DFT results

Formula  Symmetry  Theory  Result
Hg₃Mg₂SeTe₄  No. 119  PBEsol  volume of the conventional unit cell 650.1 Å³; number of formula units Z 2; volume per atom 32.51 Å³
Cl₆PbPd  No. 166  r²SCAN+rVV10  volume of the conventional unit cell (hexagonal axes, 24 atoms) 611.4 Å³
Ge₆PbSe₃Te₄  No. 160  rev-vdW-DF2  volume of the conventional unit cell (hexagonal axes) 1105 Å³; number of formula units Z 3
HgLu₆O₁₂Sn  No. 146  HSE06  volume of the conventional unit cell (hexagonal axes, Z = 3) 811.2 Å³
C₄TaZr₃  No. 221  r2SCAN  volume of the conventional unit cell 99.92 Å³; number of atoms in the cell 8
CN₃Ti₄  No. 221  r2SCAN  volume of the conventional unit cell (Z = 1) 77.32 Å³
CaHgPb  No. 194  r2SCAN  volume of the conventional unit cell (6 atoms) 170.9 Å³
SnGeTe4  Cmmm  PBE  volume of the conventional unit cell 409.2 Å³; number of formula units Z 2
BiScTe₃  No. 160  PET-OMAD-S (machine-learned potential)  volume of the conventional unit cell (hexagonal axes) 453.6 Å³; number of formula units Z 3
Hg₃Zr₅  No. 140  r2SCAN  volume of the conventional unit cell 704.6 Å³; number of atoms in the cell 32
InKP  No. 12  r²SCAN+rVV10  volume of the conventional unit cell (Z = 4) 343.4 Å³
Cu₂PbSiTe₄  No. 23  r2SCAN  volume of the conventional unit cell 459.0 Å³; number of atoms in the cell 16; volume per atom 28.69 Å³